DFT results

Crystal; Space group; Theory; Result
BaRh5Sb2; Immm; r2SCAN; "mean Bader charge (Ba) 1.25 e; mean Bader charge (Rh) -0.42 e; mean Bader charge (Sb) 0.44 e"
Rb2NpBr4Cl2; C2/m; r2SCAN+U; "mean Bader charge (Rb) 0.89 e; mean Bader charge (Np) 2.23 e; mean Bader charge (Br) -0.66 e; mean Bader charge (Cl) -0.68 e"